Computed values

| formula | space group | functional | result |
|---|---|---|---|
| Ag₂Sn₃Sr₃ | No. 63 | DFT-r2SCAN | energy above the convex hull 33 meV/atom; E_coh 3.21 eV atom⁻¹; DOS at EF 0.44 per eV per atom; unrenormalized Sommerfeld coefficient γ0 8.32 mJ/(mol K²); density 5.93 g cm⁻³; ΔHf (incl. SOC) -0.601 eV atom⁻¹ |
| Al₄Cu₂Y₃ | No. 12 | DFT-r2SCAN | energy above the convex hull 40 meV/atom; E_coh 4.31 eV atom⁻¹; DOS at EF 0.43 per eV per atom; unrenormalized Sommerfeld coefficient γ0 9.00 mJ/(mol K²); density 4.58 g cm⁻³ |
| CGeTi₃ | No. 62 | DFT-r2SCAN | energy above the convex hull 0.0 meV/atom; E_coh 5.97 eV atom⁻¹; DOS at EF 0.55 per eV per atom; unrenormalized Sommerfeld coefficient γ0 6.45 mJ/(mol K²); density 5.50 g cm⁻³ |
| Co₂PdPt₃ | No. 123 | DFT-r2SCAN | energy above the convex hull 1 meV/atom; E_coh 5.23 eV atom⁻¹; DOS at EF 0.77 per eV per atom; unrenormalized Sommerfeld coefficient γ0 10.98 mJ/(mol K²); density 16.1 g cm⁻³; ΔHf (incl. SOC) -0.123 eV atom⁻¹ |
| AlNi₃Si | No. 12 | DFT-r2SCAN | energy above the convex hull 45 meV/atom; E_coh 4.99 eV atom⁻¹; DOS at EF 0.43 per eV per atom; unrenormalized Sommerfeld coefficient γ0 5.10 mJ/(mol K²); density 6.94 g cm⁻³ |
| Sc3HfGeSi7 | Pmm2 | DFT-r2SCAN | energy above the convex hull 52 meV/atom; E_coh 5.11 eV atom⁻¹; DOS at EF 0.29 per eV per atom; unrenormalized Sommerfeld coefficient γ0 8.3 mJ/(mol K²); density 4.80 g cm⁻³; ΔHf (incl. SOC) -0.530 eV atom⁻¹ |
| Ag₄SbSe₄ | No. 12 | r2SCAN+rVV10 | energy above the convex hull 69 meV/atom; E_coh 3.02 eV atom⁻¹; DOS at EF 0.31 per eV per atom; unrenormalized Sommerfeld coefficient γ0 6.66 mJ/(mol K²); density 7.21 g cm⁻³; ΔHf (incl. SOC) -0.094 eV atom⁻¹ |
| Al₃Ba₂MgSn₄ | No. 115 | DFT-r2SCAN | energy above the convex hull 52 meV/atom; E_coh 3.37 eV atom⁻¹; DOS at EF 0.28 per eV per atom; unrenormalized Sommerfeld coefficient γ0 6.7 mJ/(mol K²); density 5.07 g cm⁻³; ΔHf (incl. SOC) -0.406 eV atom⁻¹ |